Simulation summary

- intermetallic TaNb₂Mo₁₃ in P4/mmm, tetragonal: r2SCAN volume of the unit cell (16 atoms) 255.9 Å³